According to HSE06 + SOC, conduction electrons in lutetium titanium oxide Lu2TiO5 (No. 15) has a max. power factor/τ (T = 300 K) of 11 ×10¹⁰ W/(m K² s), a max. power factor/τ (T = 600 K) of 20 ×10¹⁰ W/(m K² s) and a max. power factor/τ (T = 900 K) of 24 ×10¹⁰ W/(m K² s). At the r²SCAN+U level, the barium cobalt niobium oxide BaCoNb2O8 (No. 2) shows a m*_h (8° off [1−10]) of 6.6 mₑ, a m*_h (11° off [110]) of 15 mₑ and an effective mass of holes at 11° to the ab-plane normal of 42 mₑ. According to r2SCAN meta-GGA, Ti4In2BN (No. 164) has an average Bader volume per Ti atom of 10.6 Å3, an average Bader volume per In atom of 26.1 Å3, an average Bader volume per B atom of 14.9 Å3 and an average Bader volume per N atom of 12.4 Å3. According to r2SCAN meta-GGA, a (11-20) slab of LaYNi4Sn2 intermetallic (No. 187) (10.9 Å thick layer) has a work function φ of 3.90 eV. According to r²SCAN+rVV10, Cs7KTl4Mn4Br8Cl16 (No. 5) has a largest atomic magnetic moment of 4.28 μB, a μ_0M_s of 0.00 T and a lowest energy among non-FM spin configurations, referenced to FM of -32 meV per magnetic atom. According to r2SCAN meta-GGA, the (112) surface of BaLa2Se4 (I-42d) has a surface formation energy of 0.63 J/m2. According to r2SCAN meta-GGA, WCo7 intermetallic (No. 225) (remark: metallic, and in good metals electrons carry most of the heat) has a K/G of 2.69, a transverse sound velocity of 2.82 km s⁻¹, a mean sound velocity v_m of 3.16 km s⁻¹, a Debye temperature T_D of 421 K and an amorphous limit of the lattice thermal conductivity of 1.3 W m-1 K-1. According to r²SCAN+U, FeMoO4F (No. 129) has a convex hull distance ΔE_hull of 10 meV/atom and a density of 4.11 g/cm³. At the r²SCAN+U level, KCu2H3S2O10 (C2/m) shows a convex hull distance ΔE_hull of 0.0 meV/atom and a density of 3.44 g/cm³. At the r²SCAN with HSE06 band edges level, a substitutional F impurity at the O site (FO) in yttrium copper tungsten oxide YCuW2O8 (No. 2) (2i Wyckoff site with reduced coordinates (0.49, 0.27, 0.07)) shows a (0/+1) level relative to the valence band maximum of 1.42 eV and a (0/+1) level's depth below the conduction band minimum of 0.94 eV. According to r2SCAN meta-GGA, Li6CuB4O10 (P1) has a m*_h (24° off [1−10]) of 4.6 mₑ and an effective mass of holes at 13° to the ab-plane normal of 39 mₑ. At the r2SCAN meta-GGA level, Y2Au6Al3 (R-3c) shows an interband part of Im ε(ω) at a photon energy of 0.5 eV of 67, an interband part of Im ε(ω) at a photon energy of 0.75 eV of 67, an interband part of Im ε(ω) at a photon energy of 1 eV of 49, an interband part of Im ε(ω) at a photon energy of 1.25 eV of 32, an interband part of Im ε(ω) at a photon energy of 1.5 eV of 22 and an interband part of Im ε(ω) at a photon energy of 2 eV of 15. At the r2SCAN meta-GGA level, the lithium manganese plutonium sulfide Li3Mn2PuS6 (No. 12) shows a nearest-neighbour Mn–S distance of 2.47 Å, a nearest-neighbour Li–S distance of 2.53 Å and a nearest-neighbour Pu–S distance of 2.66 Å. At the RPBE level, the (011) surface of Mo2P (P21/m) shows an adsorption energy of intact N2 (RPBE) of -0.75 eV. At the HSE06+BSE level, TaO2F (Imma) shows a ground-state direct-exciton binding energy of 0.573 eV, a lowest bright exciton energy of 3.605 eV and a n(589 nm) with excitonic effects of 2.118. According to DD-RSH-CAM, a substitutional In impurity at the Cd site (InCd) in magnesium cadmium tin arsenide MgCdSn2As4 (No. 82) (remark: further charges may be stable) has a (0/+1) level relative to the valence band maximum of 0.95 eV and a (0/+1) level's depth below the conduction band minimum of 0.00 eV.